Simulation summary

At the DFT-r2SCAN level, Ga2Fe5Mn5 [C2/m] shows a shear modulus of 55.4 GPa, a Young's modulus of 144 GPa, a Poisson ratio of 0.30, a density of 7.36 g/cm³, a hydrostatic bulk modulus of 117 GPa and a universal anisotropy index of 2.8.
According to DFT-r2SCAN, NiIrP [F-43m] has an elastic constant (C11) of 343 GPa, an elastic constant (C12) of 205 GPa and an elastic constant (C44) of 68.4 GPa.
According to DFT-r2SCAN, TaZr2Mg3N6 [C2/m] has an energy of formation of -1.5 eV/atom.
At the DFT-r2SCAN level, ZnCo5Ti6 [Immm] shows a mean Bader basin volume (Ti) of 10.2 Å³, a mean Bader basin volume (Co) of 17.3 Å³ and a mean Bader basin volume (Zn) of 16.6 Å³.
At the revTPSS level, Bi3Al2Ga [Pmn21] (remark: doubtful: it includes the strain energy of another functional's geometry) shows an energy of formation of 0.2 eV/atom.
At the r2SCAN+U+rVV10 level, RbCoRhCl6 [C2] shows an electrons per atom (filled shells, Rb 4p) of 6.0, a band centre from the valence band top (filled shells, Rb 4p) of -9.54 eV, an electrons per atom (filled shells, Co 3d) of 7.2, a band centre from the valence band top (filled shells, Co 3d) of -3.30 eV, an electrons per atom (filled shells, Rh 4d) of 7.6 and a band centre from the valence band top (filled shells, Rh 4d) of -2.02 eV.
According to DFT-HSE06, HgRh2NiC [P4/mmm] has a calculated band gap of 0.0 eV.
According to DFT-r2SCAN, Ga2IrRhLi4 [P-4m2] has a unscreened plasma energy of free electrons of 6.10 eV, a least unscreened plasma energy over polarisations of 5.92 eV, a lowest plasmon of 5.87 eV, a plasmonic quality −ε1/ε2 at 633 nm of 0.66, a sunlight absorbed by an opaque piece of 29 % and a daylight through a 10 nm film of 30 %.
At the DFT-r2SCAN level, Ga2Ag7Sr3 [R-3m] shows a permittivity at 633 nm (ε1) of -16 and a permittivity at 633 nm (ε2) of 11.
At the r2SCAN+rVV10 with HSE06 band edges level, interstitial P in In7AlP8 [F-43m] (in the growth that favours it most) shows a formation energy with Fermi level at valence band top (charge +3) of 1.83 eV, a formation energy with Fermi level at valence band top (charge +2) of 1.95 eV, a formation energy with Fermi level at valence band top (charge +1) of 2.19 eV, a formation energy with Fermi level at valence band top (charge 0) of 2.53 eV and a formation energy with Fermi level at valence band top (charge -1) of 3.86 eV.
According to DFT-r2SCAN, Pt4ZrCa2Ge3 [P-4m2] has an interband ε2 (0.5 eV) of 58, an interband ε2 (0.75 eV) of 33, an interband ε2 (1 eV) of 24, an interband ε2 (1.25 eV) of 18, an interband ε2 (1.5 eV) of 17 and an interband ε2 (2 eV) of 15.
At the DFT-r2SCAN level, In2Pd6P [P-62m] shows a mean Bader charge (Pd) of -0.24 e, a mean Bader charge (In) of 0.68 e and a mean Bader charge (P) of 0.05 e.